Simulation summary

indium gallium phosphide InGa2P3 (Cm) by GGA-PBEsol => conventional cell volume 522.2 Å³, number of atoms in the cell 24
GeSnO4 (C2) by MACE-MPA-0 (machine-learned potential) => unit cell volume 483.3 Å³, number of formula units Z 4
MgSn3O4 (I4mm) by r2SCAN+D3(BJ) => volume of the unit cell (16 atoms) 272.2 Å³
francium mercury arsenide Fr4HgAs2 (C2/m) by HSE06 hybrid DFT => volume of the unit cell 711.6 Å³, number of formula units Z 2
SmNiGe (Pnma) by r2SCAN meta-GGA => conventional cell volume 221.3 Å³, number of atoms in the cell 12
hafnium titanium oxide HfTiO4 (I41/a) by r2SCAN meta-GGA => unit cell volume 253.7 Å³, number of atoms in the cell 24
actinium plutonium oxide Ac2PuO6 (Pnnm) by r2SCAN+U => unit cell volume 360.9 Å³, number of formula units Z 2
hafnium indium sulfide Hf6In2S (Fm-3m) by r2SCAN+D3(BJ) => unit cell volume 762.8 Å³, number of atoms in the cell 36
lead cadmium tin selenide Pb6CdSnSe8 (P2/m) by r2SCAN meta-GGA => volume of the unit cell (Z = 1) 454.1 Å³, volume per atom 28.38 Å³
NbAgIn2 (P4/mmm) by HSE06 hybrid DFT => volume of the conventional unit cell (4 atoms) 77.27 Å³
tetragonal BiIO by MACE-MPA-0+D3(BJ) (machine-learned potential) => cell volume 143.9 Å³, number of formula units Z 2
cobalt iron vanadium oxide CoFeVO4 (Imma) by r2SCAN meta-GGA => cell volume (Z = 4) 290.6 Å³